Simulation summary

Hf2Ga (I4/mcm, No. 140); r2SCAN meta-GGA; highest phonon energy: 29 meV
layered hexagonal MgMoN2, hole-type charge carriers; PBEsol on HSE06 bands; highest phonon energy: 96 meV
ZrRu2 (P63/mmc); r2SCAN meta-GGA; highest phonon energy: 36 meV
YCd3 (Fm-3m, No. 225); r2SCAN meta-GGA; highest phonon energy: 22 meV